First-principles data

1. CaCoO3 (space group P2_1/m): r²SCAN+U n(Co 3d) per atom summed over filled states 6.9, band center ε_3d − E_VBM of occupied Co states -3.38 eV, n(O 2p) per atom summed over filled states 5.0, band center ε_2p − E_VBM of occupied O states -2.54 eV
2. FrLiPo (space group P4/nmm): r²SCAN+rVV10 average phonon frequency of the Fr atoms 42 cm-1, average phonon frequency of the Li atoms 246 cm-1, average phonon frequency of the Po atoms 57 cm-1
3. TaS2 (tantalum disulphide) (space group R-3m), -2.4% uniaxial strain along [1-100]: rVV10 lowest zone-centre optic mode frequency (negative when imaginary) 205.4 cm-1
4. stannite copper cadmium tin selenide, mobile holes (h⁺): r²SCAN with spin–orbit coupling (remark: The undoped crystal's own electrons and holes change the coefficient by 10 μV/K or more up to 10¹⁹ per cm³ at 300 K, up to 10²⁰ at 600 K and up to 10²⁰ at 900 K, and the second set's often at heavier doping and lower temperature too. Those values, of which some even have their sign reversed, hang on the gap, and on giving electrons and holes the same relaxation time. r2SCAN can close a real gap) absolute Seebeck coefficient S(T = 900 K) at doping level N = 1e+18 cm⁻³ -45 μV/K, absolute Seebeck coefficient S(T = 900 K) at doping level N = 1e+19 cm⁻³ -15 μV/K, absolute Seebeck coefficient S(T = 900 K) at doping level N = 1e+20 cm⁻³ 197 μV/K, absolute Seebeck coefficient S(T = 900 K) at doping level N = 1e+21 cm⁻³ 153 μV/K
5. RbPuCl5 (space group C2/c): r²SCAN+rVV10 effective density of states in the valence band at 300 K 1e+20 cm⁻³, E(VB) − E(VB−1) in the spin channel of the valence-band maximum 0.00 eV, splitting between the highest spin-up and highest spin-down valence states 0.62 eV
6. Zr2MnIr2RuAl2 (space group P-4m2): HSE06 mean density of states in a window of roughly ±0.2 eV centred on EF 0.238 states/eV per atom, spin polarisation near the Fermi level -25.73 %, maximum local spin moment 4.388 μ_B
7. Na2BiInSe4 (space group P2/m): r²SCAN+rVV10 heat of formation -0.9 eV/atom
8. TlFe2Se2 (space group Cmcm): r²SCAN shear modulus μ 19.5 GPa, Young's modulus E 50.7 GPa, Poisson's ratio σ 0.30, density ρ 7.22 g/cc, bulk modulus of elasticity 42.2 GPa, universal anisotropy index A^U 0.19
9. VRhGe (space group F-43m): PBEsol+DMFT maximum PM-phase persistent d-shell moment 0.047 μ_B, largest instantaneous d-electron local moment 1.876 μ_B
10. Hf-La-O-N glass (cation ratio Hf:La = 93:7, N/(N+O) = 0.35): r²SCAN+rVV10 (remark: a learned potential made the glass) harmonic specific heat at 100 K 0.112 J/g·K, harmonic specific heat at 150 K 0.162 J/g·K, harmonic specific heat at 200 K 0.201 J/g·K, harmonic specific heat at 250 K 0.231 J/g·K, harmonic specific heat at 300 K 0.253 J/g·K, harmonic specific heat at 400 K 0.281 J/g·K
11. Ca2AgP (space group P2_1/m): r²SCAN hole mass 5° off the bc-plane normal 0.34 mₑ, hole effective mass at 5° from the c axis 0.44 mₑ, effective mass of holes in the b direction 2.0 mₑ
12. 3R-molybdenum(IV) selenide, carriers: electrons: PBEsol, with HSE06's band energies magnitude of the thermoelectric power α for electron doping of 10¹⁸ cm⁻³ within that model 470 μV/K, conduction-band density-of-states mass from the HSE06 band structure 1.40 mₑ
13. α-silver gallate: r²SCAN heat of formation -1.5 eV/atom
14. monolayer GaTe on Zn(10-10): r²SCAN+rVV10 with HSE06 band edges (remark: this method failed a lab check: a barrier's change between two contacts, against spectra) Ec − EF at the interface 0.677 eV, EF − Ev at the interface 1.45 eV
15. Tl3Cu3Ta2S8 (space group C2): r²SCAN+rVV10 EFG tensor eigenvalue Vzz for Ta -11.6 ×10²¹ V/m², Ta quadrupolar asymmetry parameter ηQ 0.91, unsigned quadrupole coupling constant (QCC) of Ta 892 MHz, highest ν_NQR(Ta) 174 MHz
16. PbAl2O4 (lead aluminate) (space group Ama2): r²SCAN0 heat of formation -2.7 eV/atom